With r2SCAN meta-GGA, we obtain for YCuSe2 (space group P3m1) a vibrational entropy S_vib at T = 50 K of 18.4 J/(mol K), a vibrational entropy S_vib at T = 100 K of 56.8 J/(mol K), a vibrational entropy S_vib at T = 200 K of 114.4 J/(mol K), a vibrational entropy S_vib at T = 298 K of 151.6 J/(mol K), a vibrational entropy S_vib at T = 600 K of 220.0 J/(mol K) and a vibrational entropy S_vib at T = 1000 K of 270.4 J/(mol K). Calculations on Ba₄CoNbO₈ (space group Cmmm, #65) with r2SCAN+U yield a vibrational entropy S_vib at T = 50 K of 32 J/(mol K), a vibrational entropy S_vib at T = 100 K of 109 J/(mol K), a vibrational entropy S_vib at T = 200 K of 252 J/(mol K), a vibrational entropy S_vib at T = 298 K of 363 J/(mol K), a vibrational entropy S_vib at T = 600 K of 585 J/(mol K) and a vibrational entropy S_vib at T = 1000 K of 757 J/(mol K). Calculations on CsCl-type AuZn with r2SCAN meta-GGA yield a vibrational entropy S_vib at T = 50 K of 22.0 J/(mol K), a vibrational entropy S_vib at T = 100 K of 46.4 J/(mol K), a vibrational entropy S_vib at T = 200 K of 77.6 J/(mol K), a vibrational entropy S_vib at T = 298 K of 96.8 J/(mol K), a vibrational entropy S_vib at T = 600 K of 131.2 J/(mol K) and a vibrational entropy S_vib at T = 1000 K of 156.6 J/(mol K). Calculations on Mg₂Cr₃TiS₈ (space group R-3m, #166) with r2SCAN meta-GGA yield a vibrational entropy S_vib at T = 50 K of 20 J/(mol K), a vibrational entropy S_vib at T = 100 K of 81 J/(mol K), a vibrational entropy S_vib at T = 200 K of 225 J/(mol K), a vibrational entropy S_vib at T = 298 K of 342 J/(mol K), a vibrational entropy S_vib at T = 600 K of 568 J/(mol K) and a vibrational entropy S_vib at T = 1000 K of 743 J/(mol K). With r2SCAN meta-GGA, we obtain for Cu2ScO4 (space group C2/c) a vibrational entropy S_vib at T = 50 K of 4.2 J/(mol K), a vibrational entropy S_vib at T = 100 K of 23.1 J/(mol K), a vibrational entropy S_vib at T = 200 K of 73.5 J/(mol K), a vibrational entropy S_vib at T = 298 K of 121.1 J/(mol K), a vibrational entropy S_vib at T = 600 K of 225.4 J/(mol K) and a vibrational entropy S_vib at T = 1000 K of 310.1 J/(mol K). With r2SCAN meta-GGA, we obtain for La₂CuTiS₅ (space group Cmc2₁, #36) a vibrational entropy S_vib at T = 50 K of 25.2 J/(mol K), a vibrational entropy S_vib at T = 100 K of 84.6 J/(mol K), a vibrational entropy S_vib at T = 200 K of 195.3 J/(mol K), a vibrational entropy S_vib at T = 298 K of 274.5 J/(mol K), a vibrational entropy S_vib at T = 600 K of 424.8 J/(mol K) and a vibrational entropy S_vib at T = 1000 K of 538.2 J/(mol K). With r2SCAN+rVV10, we obtain for Sn₄TeS₃ (space group Pm, #6) a vibrational entropy S_vib at T = 50 K of 61.6 J/(mol K), a vibrational entropy S_vib at T = 100 K of 142.4 J/(mol K), a vibrational entropy S_vib at T = 200 K of 257.6 J/(mol K), a vibrational entropy S_vib at T = 298 K of 332.0 J/(mol K), a vibrational entropy S_vib at T = 600 K of 468.0 J/(mol K) and a vibrational entropy S_vib at T = 1000 K of 569.6 J/(mol K). With r2SCAN meta-GGA, we obtain for LiHC2O2 (space group P-1) a vibrational entropy S_vib at T = 50 K of 4.8 J/(mol K), a vibrational entropy S_vib at T = 100 K of 18.6 J/(mol K), a vibrational entropy S_vib at T = 200 K of 49.2 J/(mol K), a vibrational entropy S_vib at T = 298 K of 76.2 J/(mol K), a vibrational entropy S_vib at T = 600 K of 141.6 J/(mol K) and a vibrational entropy S_vib at T = 1000 K of 203.4 J/(mol K).